With r²SCAN with HSE06 band edges, we obtain for Mg substituting for Al in monoclinic AlNbO4 (remark: further charges may be stable) a ZPL position for electron capture by a center of charge 0 of 3.23 eV, a relaxation energy for electron capture in charge state 0 of 1.10 eV, an average phonon energy ⟨ħω⟩ for electron trapping at a defect of charge 0 of 66 meV, a Huang–Rhys factor S (lower bound, electron capture, q = 0) of 16.5, a classical electron capture barrier ΔEb (initial charge 0) of 1.03 eV and a PL band maximum ħω_max for radiative capture of a CBM electron in charge state 0 of 2.13 eV. Calculations on Ag1 Al1 Cs2 F6 (Fm-3m, No. 225) with HSE06+BSE yield a binding energy Eb of the lowest-energy direct exciton of 2.684 eV and an index of refraction at 589 nm (excitons included) of 1.605.